Simulation summary

wurtzite AlSb | DFT-PBEsol | θD from elastic constants 277.3 K; vs measured: AlSb (F-43m): Debye temperature 292 K (referred to 0 K)
wurtzite ClLi | PBE0 | calculated minimum direct band gap 8.030 eV; vs measured: ClLi (rock salt, Fm-3m): band gap 9.4 eV (mostly low-temperature values)